Ni12AlSb3 in P4/mmm by r²SCAN => product of resistivity and electron mean free path along the least favourable axis 38.5 ×10⁻¹⁶ Ω m²